* Ga₄GeSb₂Se in #121: HSE06 with spin-orbit coupling where it matters, at 300 K density-of-states mass of the electrons in HSE06 0.11 mₑ
* dolomite-type barium titanium borate: HSE06 with spin-orbit coupling where it matters, at 300 K density-of-states mass of the electrons in HSE06 4.35 mₑ
* Sr3Ga2O6 in R3, carriers: electrons: HSE06 with spin-orbit coupling where it matters, at 300 K density-of-states mass of the electrons in HSE06 0.41 mₑ
* 3R β-indium sesquiselenide: HSE06 with spin-orbit coupling where it matters, at 300 K density-of-states mass of the electrons in HSE06 0.50 mₑ